Q: What does optB88-vdW give for Heusler Ru₂MnSi (Fm3̄m) (remark: in its own antiferromagnetic order)?
A: The total magnetic moment is 0.00 μB/formula unit.

Task: estimate the DFT-LDA result for Fe₆In₂B (P6̄2m) (remark: another spin order may be lower).
Answer: magnetic moment 12.83 μB per formula unit

Task: estimate the DFT (r2SCAN) result for La₆Cu₁₆InAl₆ (Fm3̄m).
Answer: net magnetic moment 0.00 μB per formula unit

Q: What does WC give for MnPdTe₄ (P2/m)?
A: The net magnetic moment is 2.68 μB per formula unit.

Task: estimate the PBE+U result for NaLi₂V₆O₁₂ (P3̄) (remark: another spin order may be lower).
Answer: total magnetic moment 9.01 μB per formula unit

Q: What does r2SCAN+U+rVV10 give for Fe₂TcO₃Cl₄ (Immm) (remark: the magnetic order is undecided)?
A: The M_tot per f.u. is 0.6 μB.

Task: estimate the DFT-LDA result for MnCo2Pd (P4mm) (remark: another spin order may be lower).
Answer: M_tot per f.u. 7.28 μB

Task: estimate the DFT (r2SCAN) result for Rb₂ReBr₆ (Fm3̄m) (remark: not the ground state).
Answer: net moment per formula unit 3.00 μB

Q: What does vdW-DF-C09 give for MnNbVO₆ (P1) (remark: another spin order may be lower)?
A: The total magnetic moment is 5.00 μB/formula unit.

Task: estimate the SCAN result for Bi₂CoAlO₆ (Pmm2) (remark: not the ground state).
Answer: total spin moment 4.0 μB per formula unit

Task: estimate the DFT (r2SCAN) result for La₅Ir₃ (R3̄m) (remark: the magnetic order is undecided).
Answer: net moment 0.65 μB/formula unit

Task: estimate the DFT (r2SCAN) result for LaSbTe (P4/nmm).
Answer: magnetic moment per formula unit 0.00 μB

Q: What does DFT (r2SCAN) give for Pt4Al (I4/m) (remark: the magnetic order is undecided)?
A: The total spin moment is 0.3 μB/formula unit.

Task: estimate the r2SCAN+rVV10 result for Ba₃Sc₄O₉ (R3̄m).
Answer: magnetic moment 0.00 μB per formula unit

Task: estimate the DFT (r2SCAN) result for Sc₃Ga₂ (P3̄m1).
Answer: magnetic moment per formula unit 0.00 μB

Task: estimate the DFT (PBE) result for NaCo₃Ge₂ (P6/mmm) (remark: another spin order may be lower).
Answer: total spin moment 2.08 μB per formula unit